DFT results

compound; symmetry; theory; result
Bi3AlS6; No. 36; r2SCAN+rVV10; "unit cell volume 974.4 Å³; number of formula units Z 4"
In2ScAlO4; No. 164; DFT-r2SCAN; "unit cell volume 104.2 Å³; number of atoms in the cell 8"